## rhombohedral CaLaRh (R$\bar{3}$m, #166)
r2SCAN+rVV10 results
layer thickness z$_{max}$ − z$_{min}$ from atomic coordinates: 9.10 angstrom
layer strain upon isolation from the bulk: 0.6 %
center-to-center distance between adjacent layers in the bulk: 12.73 angstrom
d$_{min}$ (interlayer, atom to atom): 4.15 angstrom

## orthorhombic Y$_{3}$Ni$_{2}$Zn$_{9}$ (Immm, #71), (001) slab, non-spin-polarized
r2SCAN results
work function φ: 3.23 eV

## monoclinic Ge$_{6}$Se$_{5}$Te (C2/m, #12), uniaxial strain ε = +3% along [100]
PET-MAD-S 1.6 (machine-learned potential) results
remark: doubtful: the cells may differ in a second way, such as a distortion that only some of them made, so their differences needn't come from the stated change
atomic volume: 23.9 Å^3/atom

## monoclinic LaY$_{7}$O$_{12}$ (C2/c, #15), substitutional nickel impurity at the yttrium site ($\mathrm{Ni_{Y}}$), 8f lattice site located at 0.22, 0.25, 0.72
HSE06 results
(2−/3−) triple acceptor level above the valence band: 4.87 eV
(2−/3−) triple acceptor level below the conduction band: 0.70 eV

## SrMg4S5 (C2/m)
PBEsol results
directional harmonic mean hole mass ⟨1/m$_{h}$*⟩⁻¹: 0.497 m_e

## α-quartz SiO$_{2}$, interstitial helium ($\mathrm{He_{i}}$) diffusion, q=0
r2SCAN results
remark: this method missed its lab check
ΔE$_{m}$ ([0 0 1] direction): 0.28 eV

## orthorhombic BaSiN$_{2}$ (010)/cubic CeO$_{2}$ (110) interface
r2SCAN+rVV10 results
separation work: 0.87 J/m²
minimum distance across the interface d$_{min}$: 2.72 angstrom
interface dipole potential: -1.88 eV

## monoclinic Sr$_{2}$PtInO$_{6}$ (P2$_{1}$/c, #14)
r2SCAN results
total magnetic moment per atom: 0.10 Bohr magnetons per atom

## hexagonal YIrSn (P$\bar{6}$2m, #189)
r2SCAN results
mean Bader effective charge Q$_{B}$ of Y: 1.71 e
mean Bader effective charge Q$_{B}$ of Ir: -1.80 e
mean Bader effective charge Q$_{B}$ of Sn: 0.08 e

## tetragonal NiPd$_{4}$ (I4/mmm, #139)
r2SCAN results
remark: metallic, and in good metals electrons carry most of the heat
B/G: 2.79
v$_{l}$: 4.93 km s⁻¹
transverse sound velocity: 2.43 km s⁻¹
average speed of sound: 2.73 km s⁻¹
characteristic Debye temperature Θ: 336 K
κ$_{min}$: 0.93 W/(m K)

## monoclinic Na$_{6}$Si$_{2}$S$_{7}$ (C2/c, #15)
r2SCAN results
energy above hull (E$_{hull}$): 0.0 meV per atom
crystal binding energy relative to isolated atoms: 3.68 eV/atom
crystallographic density D$_{x}$: 2.07 g/cm^3

## monoclinic ZrO$_{2}$, complex formed by a substitutional calcium impurity at the zirconium site and a substitutional calcium impurity at the zirconium site ($\mathrm{Ca_{Zr}}$–$\mathrm{Ca_{Zr}}$)
PBE0 results
remark: the host may rearrange around Ca_Zr–Ca_Zr(0); the host may rearrange around Ca_Zr(0)
association energy for ($\mathrm{Ca_{Zr}}$–$\mathrm{Ca_{Zr}}$)$^{0}$ from $\mathrm{Ca_{Zr}}^{0}$ + $\mathrm{Ca_{Zr}}^{0}$ (energy released on pairing): 0.28 eV

## cubic MgGa$_{3}$ (Pm$\bar{3}$m, #221)
r2SCAN results
real part of the dielectric function at 633 nm: -47
imaginary part of the relative permittivity at 633 nm: 18

## TiFeCuGa (F-43m)
r2SCAN + SOC results
orbital moment of Cu for c-axis magnetisation: 0.003 Bohr magnetons
m$_{orb}$(Cu) for M ∥ a: 0.001 Bohr magnetons

## monoclinic NaSbH$_{2}$Cl$_{8}$ (C2/m, #12)
r2SCAN+rVV10 results
mean Bader effective charge Q$_{B}$ of Na: 0.89 e
mean Bader effective charge Q$_{B}$ of Sb: 2.36 e
mean Bader effective charge Q$_{B}$ of H: 0.36 e
mean Bader effective charge Q$_{B}$ of Cl: -0.50 e

## monoclinic Pd$_{2}$TiTe$_{6}$ (C2/m, #12)
r2SCAN+rVV10 results
ħω_p: 2.49 eV
v$_{F}$,rms: 3.29 ×10⁵ m/s
bulk resistivity × electron mean free path: 28.6 ×10⁻¹⁶ Ω m²
lowest Drude plasma frequency: 2.10 eV
ħω_p (max): 2.88 eV
resistivity × MFP along the best axis: 24.1 ×10⁻¹⁶ Ω m²

## tetragonal LiScO$_{2}$ (I4$_{1}$/amd, #141), substitutional magnesium impurity at the lithium site ($\mathrm{Mg_{Li}}$)
r2SCAN with HSE06 band edges results
remark: further charges may be stable
300 K emission peak width (FWHM) for capture of a VBM hole by the 0 charge state: 0.63 eV

## Cd2BeO3 (Cmc21), V on Cd's site
HSE06 results
(3+/2+) triple donor level above the valence band: 1.06 eV
(3+/2+) triple donor level below the conduction band: 1.09 eV

## Sr3CaO4 (Pm-3m), -0.5% uniaxial strain along [001]
HSE06+BSE results
n(589 nm) with excitonic effects: 2.042

## Ir5InGa4 (P4/mmm)
r2SCAN results
remark: metallic, and in good metals electrons carry most of the heat
B/G: 2.92
v$_{l}$: 4.64 km s⁻¹
transverse sound velocity: 2.25 km s⁻¹
average speed of sound: 2.53 km s⁻¹
characteristic Debye temperature Θ: 309 K
κ$_{min}$: 0.86 W/(m K)

## monoclinic TaTi$_{2}$S$_{2}$Se$_{4}$ (Cm, #8)
rVV10 results
lowest q = 0 optical phonon frequency ν$_{opt}$ (minus sign if imaginary): 75.43 cm⁻¹

## Ag3BO3 (R-3c), electrons
r2SCAN + SOC results
maximum PF/τ at 300 K: 3.2 ×10¹⁰ W/(m K² s)
maximum PF/τ at 600 K: 8.8 ×10¹⁰ W/(m K² s)
maximum PF/τ at 900 K: 16 ×10¹⁰ W/(m K² s)

## luzonite-type InGa3P4 (P-43m)
r2SCAN + SOC results
intrinsic σ/τ at 900 K: 0.00039 ×10¹⁸ per Ω m s

## tetragonal SrNiAlSi$_{2}$ (I$\bar{4}$m2, #119)
r2SCAN results
elastic shear modulus: 63.6 GPa
E: 155 GPa
lateral contraction ratio ν: 0.22
crystallographic density D$_{x}$: 4.33 g/cm^3
bulk modulus of elasticity: 92.6 GPa
universal anisotropy index (5G_V/G$_{R}$ + K$_{V}$/K$_{R}$ − 6): 0.09